Calculations on Cs2TlAlH6 (space group Fm-3m, no. 225) with r2SCAN+SOC yield a spin splitting of the valence band of 0.00 meV, a valence-band spin-splitting strength α_v of 0.00 eV Å, a spin splitting of the conduction band of 0.00 meV and a SOC-induced spin-splitting parameter α (conduction band) of 0.00 eV Å. With r2SCAN+SOC, we obtain for K2ZnGeBr6 (space group R3, no. 146) a spin splitting of the valence band of 14 meV and a spin splitting of the conduction band of 0.00 meV. With r2SCAN+SOC, we obtain for lithium metaniobate (space group C2/m, no. 12) a spin splitting of the valence band of 0.00 meV, a valence-band spin-splitting strength α_v of 0.00 eV Å, a spin splitting of the conduction band of 0.00 meV and a SOC-induced spin-splitting parameter α (conduction band) of 0.00 eV Å. Calculations on scandium orthovanadate (space group Cmcm, no. 63) with r2SCAN+SOC yield a spin splitting of the valence band of 0.00 meV, a valence-band spin-splitting strength α_v of 0.00 eV Å, a spin splitting of the conduction band of 0.00 meV and a SOC-induced spin-splitting parameter α (conduction band) of 0.00 eV Å. Calculations on CuGe12Si16P3 (space group P1) with r2SCAN+SOC yield a spin splitting of the valence band of 0.00 meV, a valence-band spin-splitting strength α_v of 0.25 eV Å and a spin splitting of the conduction band of 0.00 meV. With r2SCAN+SOC, we obtain for Ba3Ga2N4 (space group C2/c, no. 15) a spin splitting of the valence band of 0.00 meV, a valence-band spin-splitting strength α_v of 0.00 eV Å, a spin splitting of the conduction band of 0.00 meV and a SOC-induced spin-splitting parameter α (conduction band) of 0.00 eV Å. Calculations on C9H11N3O2S (space group P-1, no. 2) with r2SCAN+SOC yield a spin splitting of the valence band of 0.00 meV, a valence-band spin-splitting strength α_v of 0.00 eV Å, a spin splitting of the conduction band of 0.00 meV and a SOC-induced spin-splitting parameter α (conduction band) of 0.00 eV Å. With r2SCAN+SOC, we obtain for BaAgAuGeS4 (space group C2) a spin splitting of the valence band of 6 meV, a valence-band spin-splitting strength α_v of 0.17 eV Å, a spin splitting of the conduction band of 3 meV and a SOC-induced spin-splitting parameter α (conduction band) of 0.11 eV Å.